Calculated properties

compound	symmetry	method	ratio of the lowest phonon gap's upper edge to its lower (1 if there is no gap) by r2SCAN	zero-point energy by r2SCAN [meV per atom]	vibrational entropy at 298 K by r2SCAN [J/(mol K)]
cesium copper zirconium selenide (CsCuZrSe3)	No. 63	r2SCAN, harmonic	1	23.2	249.0
NaBaMgGaSe4	No. 82	r2SCAN, harmonic	1.1	27.1	309.6